Computed values

## ordered Cd0.2Zn0.8Se0.8S0.2 (Imm2), fluorine substituting for selenium, site 4d at 0 0.3 0.27
HSE results
transition level (+/-) above Ev: 2.17 eV
transition level (+/-) below Ec: 0.13 eV